Simulation summary

GGA-PBEsol predicts that K₂SCl₄I₂ in I4/mmm has a unit cell volume (18 atoms) of 527.4 Å³.
r²SCAN gives L12 LaPd₃ in Pm3̄m a unit cell volume of 74.16 Å³, a number of formula units Z of 1 and a volume per atom of 18.54 Å³.